formula	symmetry	method	result
Zr2Ge2PF	No. 99	DFT (PBE)	cell volume V (Z = 1) 103.3 Å³; volume per atom 17.22 Å³
Sn4PSe3	No. 139	r2SCAN meta-GGA	cell volume V (Z = 2) 410.4 Å³